Task: estimate the r2SCAN meta-GGA result for Ruddlesden-Popper BaGd$_{2}$Mn$_{2}$O$_{7}$ (No. 136).
Answer: mean atomic spin moment μ$_{s}$ of gadolinium taken as a share of the overall spin 6.98 μB and mean atomic spin moment μ$_{s}$ of manganese taken as a share of the overall spin 3.92 μB